DFT results

| Crystal | Space group | System | Theory | Remark | Result |
|---|---|---|---|---|---|
| PX-phase lead titanate | - | point defect N_O, Wyck. 8h, x/a = 0.03, y/b = 0.6, z/c = 0, allowed chemical potentials that minimize the defect's E_f | r²SCAN with HSE06 band edges | - | ΔEf(q = +1) with the Fermi energy at the VBM 2.75 eV; ΔEf(q = 0) with the Fermi energy at the VBM 3.47 eV; ΔEf(q = -1) with the Fermi energy at the VBM 4.42 eV |
| TlCuThSe3 | Cmcm | Se vacancy, site 8f at 0 0.37 0.57, in the growth that favours it most | r²SCAN+rVV10 with HSE06 band edges | further charges may be stable | ΔEf(q = -4) with the Fermi energy at the VBM 12.28 eV |
| La3MgAlS7 | P6_3 | point defect Mg_Al, under the most favorable growth conditions for the defect | r²SCAN with HSE06 band edges | further charges may be stable | ΔEf(q = +1) with the Fermi energy at the VBM 1.06 eV; ΔEf(q = -1) with the Fermi energy at the VBM 2.08 eV |
| SrLa2S2F4 | I4/mmm | La vacancy, in the growth that favours it most | r²SCAN with HSE06 band edges | - | ΔEf(q = -3) with the Fermi energy at the VBM 6.60 eV |